{"compound": "trigonal TlSmSnBr₆", "space_group": "P312", "method": "r²SCAN+rVV10", "remark": "4f levels left out", "theoretical bandgap energy [eV]": 3.46}
{"compound": "orthorhombic CH₃SiNO", "space_group": "Pnma", "system": "+1% biaxial strain in the (001) plane", "method": "LDA", "theoretical smallest direct gap [eV]": 5.442}